First-principles data

C2H6AlCl3Se (Pbcm) by r²SCAN+rVV10 → E$_f$ -0.68 eV per atom
orthorhombic Y$_2$NiAg (Amm2, no. 38) by PBEsol → density of states within about 0.2 eV of the Fermi energy 0.682 states/eV per atom, Fermi velocity averaged over the Fermi surface 4.082 10⁵ m/s, polycrystalline shear modulus in the Voigt-Reuss-Hill approximation 24.43 GPa, VRH Young's modulus 66.38 GPa, Hill-averaged Poisson ratio 0.359, speed of sound (longitudinal, polycrystalline) 4.090 km/s
Ru2GaP (P4/mmm) by vdW-DF2 → Debye temperature Θ$_D$ from the average sound velocity 319.3 K
tetragonal Sr$_2$Sc$_2$Ge$_2$O (I4/mmm, no. 139) by Boltzmann equation in r²SCAN (remark: without scattering by electrons; metallic, and in good metals electrons carry most of the heat; the lattice part leaves out scattering by electrons, so may be too high) → lattice thermal conductivity anisotropy ratio κ$_{max}$/κ$_{min}$ at 300 K (BTE, r2SCAN) 3.23, smallest principal value of the lattice thermal conductivity tensor at 300 K from the Boltzmann transport equation with r²SCAN 2.61 W/m-K, orientationally averaged κ$_{lat}$ at 300 K from r2SCAN 6.49 W/m-K
SrYPd4In2 (P-6m2) by r2SCAN → reflectance at a wavelength of 450 nm 40 %, reflectance at a wavelength of 550 nm 45 %, reflectance at a wavelength of 633 nm 61 %, reflectance at a wavelength of 650 nm 64 %
ZrMo$_2$(111) (Fd-3m)/lanthanum oxide (0001) (P-3m1) interface by r²SCAN+rVV10 with HSE06 band edges (remark: this method failed a lab check: a barrier's change between two metals on one substrate) → n-type Schottky barrier 1.40 eV, p-type Schottky barrier 3.87 eV
amorphous silicon phosphorus oxide (Si$_{0.77}$P$_{0.23}$O$_{2.115}$) by r²SCAN+rVV10 (remark: a learned potential made the glass) → harmonic vibrational heat capacity per unit mass at 100 K 0.264 J g⁻¹ K⁻¹, harmonic vibrational heat capacity per unit mass at 150 K 0.411 J g⁻¹ K⁻¹, harmonic vibrational heat capacity per unit mass at 200 K 0.537 J g⁻¹ K⁻¹, harmonic vibrational heat capacity per unit mass at 250 K 0.642 J g⁻¹ K⁻¹, harmonic vibrational heat capacity per unit mass at 300 K 0.731 J g⁻¹ K⁻¹, harmonic vibrational heat capacity per unit mass at 400 K 0.868 J g⁻¹ K⁻¹
Cu$_2$CdSnTe$_4$(001) (I-42m) covered by mercuric iodide (001) (P4$_2$/nmc) by r²SCAN+rVV10 → ideal work of separation 0.318 J/m2, closest atomic contact across the interface 2.82 angstrom, potential step due to the interface dipole -0.273 eV
monoclinic Cs$_2$SiSe$_3$ (C2/m, no. 12) by r²SCAN+rVV10 → conduction-band density-of-states effective mass 1.6 m₀, conduction-band effective DOS at 300 K 5.2e+19 cm⁻³, gap to the next-higher conduction band 0.58 eV, valence-band hole effective mass 2.9 m₀, hole DOS mass m$_{dh}$ 3.0 m₀, effective density of states in the valence band at 300 K 1.3e+20 cm⁻³
orthorhombic La$_3$AlO$_6$ (Cmc2$_1$, no. 36) by r2SCAN (remark: signs depend on the cell's orientation) → frequency-doubling coefficient d$_{33}$ -1.52 pm/V, frequency-doubling coefficient d$_{31}$ 1.26 pm/V, frequency-doubling coefficient d$_{32}$ 0.57 pm/V
Hf4Te3Se (I4mm) by r²SCAN+D3(BJ) → E$_f$ -0.90 eV per atom
trigonal Sb$_2$As (P-3m1, no. 164) by r2SCAN → E$_f$ 0.01 eV per atom